## monoclinic Ca₂Nb₂O₇, Mo_Nb
the study of a defect (r2SCAN, along one configuration coordinate) results
width of the defect's emission band at half its height, at 300 K: 0.66 eV
defect's Huang-Rhys factor: 11.1